r2SCAN meta-GGA run on monoclinic Sr2Ru2Ge2N (#12), (20-1) facet, top layer half a layer of N, then Sr finished: work function = 2.76 eV
r2SCAN meta-GGA run on Gd2S3-type Y2O3 (#62), (100) facet, top layer O, then 2 O, from the bulk band edges finished: surface electron affinity = 3.10 eV [measured: Y2O3 (Ia-3): surface electron affinity 1.84 eV]
r2SCAN meta-GGA run on SrCaAgSi3 (Fmmm) finished: interband ε2 (3 eV) = 14, interband ε2 (5 eV) = 7.0
r2SCAN+rVV10 run on hexagonal Pb(SeH)I (#186) finished: energy above hull = 53 meV/atom, cohesive energy = 2.79 eV/atom, density = 5.58 g/cm³, formation energy with spin-orbit coupling = -0.329 eV/atom
r2SCAN meta-GGA run on orthorhombic Na2Li2B2O5 (#63) finished: electronic permittivity = 2.44, ionic permittivity = 3.93, refractive index = 1.56, birefringence = 0.094, reflectance below the gap = 0.048, electronic polarisability = 8.44 Å³ per formula unit
r2SCAN+rVV10 with HSE06 band edges run on MgHgSn2P4 (I-4), P vacancy, in the growth that favours it most (remark: further charges may be stable) finished: formation energy with Fermi level at valence band top (charge 0) = 1.48 eV, formation energy with Fermi level at valence band top (charge -1) = 2.33 eV
mBEEF run on tetragonal Ba2RuN2 (#139) finished: volume = 22.9 Å³ per atom
r2SCAN+rVV10 run on C12H10Cd2N16 (P-1) finished: electrons per atom (filled shells, Cd 4d) = 10, band centre from the valence band top (filled shells, Cd 4d) = -6.87 eV, electrons per atom (filled shells, C 2p) = 2.7, band centre from the valence band top (filled shells, C 2p) = -5.57 eV, electrons per atom (filled shells, N 2p) = 3.3, band centre from the valence band top (filled shells, N 2p) = -4.42 eV